- ferroelectric lithium tantalate [#161]: PBE0 computed direct band gap 6.21 eV, computed energy gap including spin-orbit interaction 6.07 eV, density ρ 7.46 g/cm³, formation energy with respect to competing phases -38 meV atom⁻¹ [measured: smallest direct gap = 4.9 eV (298 K), band gap = 4.6 eV, density = 7.45 g/cm³ (trigonal, single crystal, 298 K)]
- NaInSiO3 [Cc]: DFT-HSE06 computed direct band gap 1.70 eV
- NiPS₄ [#2]: DFT-HSE06 computed direct band gap 1.64 eV
- Co3AuO6 [P2/m]: DFT-HSE06 computed direct band gap 2.58 eV, density ρ 6.41 g/cm³
- MgTe₂F₁₀ [#72]: r2SCAN+rVV10 computed direct band gap 5.94 eV, computed energy gap including spin-orbit interaction 5.62 eV
- Rb₅Li₆B₁₁O₂₂ [#5], using the r²SCAN-relaxed structure: G₀W₀@r2SCAN, plus r2SCAN's shift by spin-orbit coupling computed direct band gap 7.93 eV
- barium palladium osmium oxide (Ba₂PdOsO₆) [#12]: DFT-HSE06 computed direct band gap 1.23 eV
- C9H10Br2O [P-1]: DFT-HSE06 computed direct band gap 4.10 eV, computed energy gap including spin-orbit interaction 4.02 eV
- orthorhombic calcium zirconium oxide [#62]: RPBE computed direct band gap 3.98 eV
- lanthanum tantalum oxide (La₅Ta₂O₁₂) [#12]: DFT-HSE06 computed direct band gap 1.69 eV
- Cs2RbPaS4 [P2/m]: DFT-HSE06 computed direct band gap 2.84 eV, computed energy gap including spin-orbit interaction 2.51 eV, computed min. direct gap (incl. SOC) 2.61 eV
- CuMg2Cl6 [C2/m]: DFT-HSE06 computed direct band gap 2.33 eV